First-principles data

1. BiThSb [I4/mmm]: DFT-PBEsol volume of the conventional unit cell (12 atoms) 358.9 Å³